DFT results

According to r2SCAN+rVV10 with HSE06 band edges, antisite sulfur on the selenium sublattice (S$_{\mathrm{Se}}$) in K$_2$ThSeS$_2$ (C2/m, No. 12) (growth conditions most conducive to defect formation) has a ΔH$_f$ (E$_F$ = E$_{VBM}$ + E$_g$/2) of -0.04 eV.

At the r2SCAN with HSE06 band edges level, Y vacancy in Sr2YTaO6 (P21/c) (in the growth that favours it most) shows a ΔH$_f$ (E$_F$ = E$_{VBM}$ + E$_g$/2) of 0.95 eV.

At the r2SCAN with HSE06 band edges level, Al on Zn's site in wurtzite ZnS (P63mc) (in the growth that favours it most) shows a ΔH$_f$ (E$_F$ = E$_{VBM}$ + E$_g$/2) of -0.25 eV.

At the r2SCAN with HSE06 band edges level, a rhodium vacancy defect (Vac$_{\mathrm{Rh}}$) in BaRh$_2$Si$_9$ (C2/c, No. 15) (Wyckoff site 4e at 0, 0.57, 0.25, growth conditions giving the lowest defect formation energy) (remark: further charges may be stable) shows a ΔH$_f$ (E$_F$ = E$_{VBM}$ + E$_g$/2) of 2.97 eV.

At the r2SCAN with HSE06 band edges level, carbon replacing oxygen (C$_{\mathrm{O}}$) in CoNbO$_4$ (C2/m, No. 12) (4i site at (0.26, 0, 0.64), in equilibrium with the host's decomposition products) (remark: further charges may be stable) shows a ΔH$_f$ (E$_F$ = E$_{VBM}$ + E$_g$/2) of 7.12 eV.

At the r2SCAN+rVV10 with HSE06 band edges level, oxygen replacing antimony (O$_{\mathrm{Sb}}$) in chalcopyrite-type ZnSnSb$_2$ (growth conditions most conducive to defect formation) shows a ΔH$_f$ (E$_F$ = E$_{VBM}$ + E$_g$/2) of 2.03 eV.

According to r2SCAN with HSE06 band edges, Cl on S's site in NaBS2 (R-3c) (site 18e at 0.24 0 0.25, in the growth that favours it most) (remark: further charges may be stable) has a ΔH$_f$ (E$_F$ = E$_{VBM}$ + E$_g$/2) of 1.75 eV.

At the r2SCAN+rVV10 with HSE06 band edges level, antisite barium on the yttrium sublattice (Ba$_{\mathrm{Y}}$) in Ba$_2$YAlSe$_5$ (P$\bar{1}$, No. 2) (growth conditions most conducive to defect formation) shows a ΔH$_f$ (E$_F$ = E$_{VBM}$ + E$_g$/2) of 0.70 eV.

At the r2SCAN with HSE06 band edges level, an oxygen vacancy defect (Vac$_{\mathrm{O}}$) in beta-ZnC$_2$O$_4$ (Wyckoff site 4e at 0.36, 0.71, 0.64, growth conditions giving the lowest defect formation energy) (remark: further charges may be stable) shows a ΔH$_f$ (E$_F$ = E$_{VBM}$ + E$_g$/2) of 2.52 eV.

According to r2SCAN with HSE06 band edges, O vacancy in GeAs2O4 (P21/c) (site 4e at 0.46 0.11 0.75, in the growth that favours it most) (remark: further charges may be stable) has a ΔH$_f$ (E$_F$ = E$_{VBM}$ + E$_g$/2) of 0.98 eV.

According to r2SCAN with HSE06 band edges, antisite silicon on the zinc sublattice (Si$_{\mathrm{Zn}}$) in petedunnite (CaZnSi$_2$O$_6$) (growth conditions most conducive to defect formation) (remark: further charges may be stable) has a ΔH$_f$ (E$_F$ = E$_{VBM}$ + E$_g$/2) of 1.37 eV.

At the r2SCAN with HSE06 band edges level, Cd vacancy in HgCdO2 (C2/m) (in equilibrium with the phases into which the crystal would decompose) (remark: further charges may be stable; The perfect crystal gains by a distortion that a defect or a carrier set off in the larger supercell, so it is probably unstable at 0 K, and these numbers are for the undistorted form) shows a ΔH$_f$ (E$_F$ = E$_{VBM}$ + E$_g$/2) of 4.34 eV.

According to r2SCAN with HSE06 band edges, F on O's site in ZnSeO3 (Pnma) (site 8d at 0.19 0.08 0.37, in the growth that favours it most) has a ΔH$_f$ (E$_F$ = E$_{VBM}$ + E$_g$/2) of 1.69 eV.

At the r2SCAN with HSE06 band edges level, fluorine replacing sulfur (F$_{\mathrm{S}}$) in SrCuScS$_3$ (Cmcm, No. 63) (Wyckoff position 8f (0, 0.37, 0.56), at the chemical potential limit most favorable to the defect) shows a ΔH$_f$ (E$_F$ = E$_{VBM}$ + E$_g$/2) of 1.37 eV.

According to r2SCAN+rVV10 with HSE06 band edges, fluorine replacing selenium (F$_{\mathrm{Se}}$) in Cu$_2$HgGeTe$_2$Se$_2$ (C2, No. 5) (growth conditions most conducive to defect formation) has a ΔH$_f$ (E$_F$ = E$_{VBM}$ + E$_g$/2) of 1.29 eV.

At the r2SCAN+rVV10 with HSE06 band edges level, As on Te's site in ZrGeTe4 (Cmc21) (site 4a at 0 0.48 0.47, in the growth that favours it most) shows a ΔH$_f$ (E$_F$ = E$_{VBM}$ + E$_g$/2) of 0.41 eV.

According to r2SCAN with HSE06 band edges, interstitial H in Ca2Al2Hf2O9 (Pbcn) (in the growth that favours it most) (remark: further charges may be stable) has a ΔH$_f$ (E$_F$ = E$_{VBM}$ + E$_g$/2) of 1.18 eV.

According to r2SCAN with HSE06 band edges, Al on Si's site in beta-Si3N4 (P63/m) (in the growth that favours it most) has a ΔH$_f$ (E$_F$ = E$_{VBM}$ + E$_g$/2) of -0.02 eV.

According to r2SCAN with HSE06 band edges, interstitial lithium (Li$_{\mathrm{i}}$) in Y$_2$S$_3$ (Pnma, No. 62) (growth conditions most conducive to defect formation) has a ΔH$_f$ (E$_F$ = E$_{VBM}$ + E$_g$/2) of -0.54 eV.

At the r2SCAN with HSE06 band edges level, As vacancy in CuGa3As2Se2 (P-4m2) (in the growth that favours it most) (remark: further charges may be stable) shows a ΔH$_f$ (E$_F$ = E$_{VBM}$ + E$_g$/2) of 2.79 eV.

At the r2SCAN with HSE06 band edges level, Al on Zr's site in Sr6CaZr(BO3)6 (R-3) (in the growth that favours it most) (remark: further charges may be stable) shows a ΔH$_f$ (E$_F$ = E$_{VBM}$ + E$_g$/2) of -1.00 eV.

According to r2SCAN with HSE06 band edges, fluorine replacing tellurium (F$_{\mathrm{Te}}$) in wurtzite BeTe (P6$_3$mc, No. 186) (growth conditions most conducive to defect formation) has a ΔH$_f$ (E$_F$ = E$_{VBM}$ + E$_g$/2) of 3.11 eV.

According to r2SCAN with HSE06 band edges, O on P's site in BeCdSi2P4 (I-4) (in the growth that favours it most) (remark: further charges may be stable) has a ΔH$_f$ (E$_F$ = E$_{VBM}$ + E$_g$/2) of 2.48 eV.

At the r2SCAN+rVV10 with HSE06 band edges level, antisite phosphorus on the bismuth sublattice (P$_{\mathrm{Bi}}$) in Sr$_2$ZnBiP (P2$_1$/m, No. 11) (growth conditions most conducive to defect formation) shows a ΔH$_f$ (E$_F$ = E$_{VBM}$ + E$_g$/2) of 0.49 eV.